Calculated properties

compound & space group & system & functional & remark & result \\
\hline
Co2Pd3Pt3 & Fmmm & - & EAM (force field) & - & arithmetic mean of the Voigt and Reuss shear moduli 74.15 GPa; VRH Young's modulus 203.1 GPa; maximum zone-centre phonon frequency ω_max of the modelled cell 244.0 cm-1; Poisson's ratio (Voigt–Reuss–Hill average) 0.369; longitudinal sound velocity vl (polycrystalline) 4.834 km s⁻¹; transverse acoustic velocity vT in polycrystalline form 2.200 km s⁻¹ \\
Hf2CSb & P63/mmc & - & SevenNet-0 (machine-learned potential) & - & arithmetic mean of the Voigt and Reuss shear moduli 55.63 GPa; VRH Young's modulus 145.0 GPa; c11 199.8 GPa; c12 84.37 GPa; c13 91.30 GPa; c33 171.2 GPa \\
Sn3GePb10 & R3m & - & PET-MAD-S 1.6 (machine-learned potential) & - & arithmetic mean of the Voigt and Reuss shear moduli 12.77 GPa; VRH Young's modulus 34.15 GPa; c11 55.14 GPa; c12 26.99 GPa; c13 23.16 GPa; c33 58.26 GPa \\
Cd4Zn3S5Te2 & R3m & - & DFT (PBEsol) & - & arithmetic mean of the Voigt and Reuss shear moduli 18.22 GPa; VRH Young's modulus 49.35 GPa; c11 81.55 GPa; c12 40.50 GPa; c13 39.67 GPa; c33 109.4 GPa \\
MgCdSi2Sb3As & P1 & - & PET-OMAD-S (machine-learned potential) & - & arithmetic mean of the Voigt and Reuss shear moduli 20.72 GPa; VRH Young's modulus 54.67 GPa; maximum zone-centre phonon frequency ω_max of the modelled cell 351.9 cm-1; mixing energy relative to MgCdSi2As4 and MgCdSi2Sb4 in the I-4 structure 7.009 meV/atom; Poisson's ratio (Voigt–Reuss–Hill average) 0.319; longitudinal sound velocity vl (polycrystalline) 4.083 km s⁻¹ \\
Pb3ZnSSe3 & Cm & on the lattice of Pb3CdSSe3 & DFT (r2SCAN) & - & arithmetic mean of the Voigt and Reuss shear moduli 15.47 GPa; VRH Young's modulus 36.97 GPa; Poisson's ratio (Voigt–Reuss–Hill average) 0.195; longitudinal sound velocity vl (polycrystalline) 2.362 km s⁻¹; transverse acoustic velocity vT in polycrystalline form 1.454 km s⁻¹ \\
Cd3PCl3 & Pm & on the lattice of Cd3AsCl3 & DFT (r2SCAN) & - & arithmetic mean of the Voigt and Reuss shear moduli 7.91 GPa; VRH Young's modulus 20.09 GPa; Poisson's ratio (Voigt–Reuss–Hill average) 0.270; longitudinal sound velocity vl (polycrystalline) 2.639 km s⁻¹; transverse acoustic velocity vT in polycrystalline form 1.481 km s⁻¹ \\
Li3Au8 & C2/m & - & SevenNet-0 (machine-learned potential) & - & arithmetic mean of the Voigt and Reuss shear moduli 15.25 GPa; VRH Young's modulus 43.42 GPa; Poisson's ratio (Voigt–Reuss–Hill average) 0.424; longitudinal sound velocity vl (polycrystalline) 2.854 km s⁻¹; transverse acoustic velocity vT in polycrystalline form 1.037 km s⁻¹; θD from elastic constants 136.4 K \\
LaCo2BC & I4mm & - & SevenNet-l3i5 (machine-learned potential) & - & arithmetic mean of the Voigt and Reuss shear moduli 51.62 GPa; VRH Young's modulus 137.8 GPa; c11 270.2 GPa; c12 126.8 GPa; c13 75.25 GPa; c33 189.3 GPa \\
ordered Ga0.25Al0.75N & R3m & - & DFT (PBEsol) & - & arithmetic mean of the Voigt and Reuss shear moduli 115.4 GPa; VRH Young's modulus 290.1 GPa; c11 392.9 GPa; c12 120.2 GPa; c13 83.65 GPa \\
Rb3K2LiSb2 & R-3m & - & DFT (r2SCAN) & - & arithmetic mean of the Voigt and Reuss shear moduli 6.03 GPa; VRH Young's modulus 15.70 GPa; c11 28.46 GPa; c12 9.71 GPa; c13 2.32 GPa \\
LaFe2CoC & P4/mmm & - & SevenNet-l3i5 (machine-learned potential) & - & arithmetic mean of the Voigt and Reuss shear moduli 36.44 GPa; VRH Young's modulus 102.9 GPa; c11 351.4 GPa; c12 139.1 GPa; c13 132.4 GPa; c33 266.4 GPa \\
CoWMo6 & C2/m & - & PET-OMat-S (machine-learned potential) & not the ground state & arithmetic mean of the Voigt and Reuss shear moduli 101.3 GPa; VRH Young's modulus 265.4 GPa; maximum zone-centre phonon frequency ω_max of the modelled cell 253.2 cm-1; Poisson's ratio (Voigt–Reuss–Hill average) 0.310; longitudinal sound velocity vl (polycrystalline) 5.757 km s⁻¹; transverse acoustic velocity vT in polycrystalline form 3.021 km s⁻¹ \\
Ti4RuPt & P4/mmm & - & MACE-MPA-0 (machine-learned potential) & - & arithmetic mean of the Voigt and Reuss shear moduli 69.35 GPa; VRH Young's modulus 184.5 GPa; c11 286.1 GPa; c12 125.7 GPa; c13 136.3 GPa; c33 258.5 GPa \\
Sc2CoAg & P4/mmm & - & PET-OMat-S (machine-learned potential) & doubtful: it relaxed to a cell whose proportions differ from the given one's by over 8% & arithmetic mean of the Voigt and Reuss shear moduli 37.21 GPa; VRH Young's modulus 97.12 GPa; c11 138.9 GPa; c12 51.07 GPa; c13 63.73 GPa; c33 113.3 GPa \\
Ni3Ir4 & I4/mmm & - & MACE-MPA-0 (machine-learned potential) & - & arithmetic mean of the Voigt and Reuss shear moduli 146.5 GPa; VRH Young's modulus 379.7 GPa; c11 536.0 GPa; c12 178.8 GPa; c13 237.2 GPa; c33 417.1 GPa \\
SiC3 & P31m & - & DFT (PBEsol) & - & arithmetic mean of the Voigt and Reuss shear moduli 261.1 GPa; VRH Young's modulus 604.5 GPa; maximum zone-centre phonon frequency ω_max of the modelled cell 1092 cm-1; enthalpy of mixing ΔH_mix with respect to pure P63/mmc silicon and P63/mmc carbon 270.6 meV/atom; Poisson's ratio (Voigt–Reuss–Hill average) 0.158; hardness (Vickers, empirical estimate) 39.42 GPa \\
SnGe6S3Te4 & Cm & - & PET-MAD-S 1.6 (machine-learned potential) & doubtful: it relaxed to a cell whose proportions differ from the given one's by over 8% & arithmetic mean of the Voigt and Reuss shear moduli 10.43 GPa; VRH Young's modulus 26.36 GPa; Poisson's ratio (Voigt–Reuss–Hill average) 0.264; longitudinal sound velocity vl (polycrystalline) 2.538 km s⁻¹; transverse acoustic velocity vT in polycrystalline form 1.438 km s⁻¹; θD from elastic constants 158.1 K \\
ordered InAs0.8Sb0.2 & I-4 & - & GFN1-xTB (tight binding) & - & arithmetic mean of the Voigt and Reuss shear moduli 11.83 GPa; VRH Young's modulus 32.86 GPa; c11 61.95 GPa; c12 40.93 GPa; c13 44.15 GPa; c33 59.49 GPa \\
Zn4C & Pm-3m & - & PET-OMAD-S (machine-learned potential) & - & arithmetic mean of the Voigt and Reuss shear moduli 8.81 GPa; VRH Young's modulus 25.65 GPa; c11 98.25 GPa; c12 92.88 GPa; c44 18.42 GPa; Poisson's ratio (Voigt–Reuss–Hill average) 0.455 \\
PdCo2PtSn2 & P3m1 & - & PET-OMat-S (machine-learned potential) & - & arithmetic mean of the Voigt and Reuss shear moduli 22.51 GPa; VRH Young's modulus 64.04 GPa; c11 207.0 GPa; c12 139.0 GPa; c13 87.53 GPa; c33 202.0 GPa \\
BaSrB2O5 & P1 & - & MACE-MPA-0 (machine-learned potential) & - & arithmetic mean of the Voigt and Reuss shear moduli 26.30 GPa; VRH Young's modulus 69.57 GPa; Poisson's ratio (Voigt–Reuss–Hill average) 0.323; longitudinal sound velocity vl (polycrystalline) 5.036 km s⁻¹; transverse acoustic velocity vT in polycrystalline form 2.577 km s⁻¹; θD from elastic constants 346.9 K \\
Ba3CaSe4 & P4/mmm & - & DFT (LDA) & - & arithmetic mean of the Voigt and Reuss shear moduli 25.86 GPa; VRH Young's modulus 65.27 GPa; c11 77.85 GPa; c12 44.16 GPa; c13 14.48 GPa \\
CoCu & Pmma & at 20 GPa & PET-OMat-S (machine-learned potential) & - & arithmetic mean of the Voigt and Reuss shear moduli 80.78 GPa; VRH Young's modulus 219.6 GPa; Poisson's ratio (Voigt–Reuss–Hill average) 0.359; longitudinal sound velocity vl (polycrystalline) 6.118 km s⁻¹; transverse acoustic velocity vT in polycrystalline form 2.869 km s⁻¹; θD from elastic constants 441.0 K \\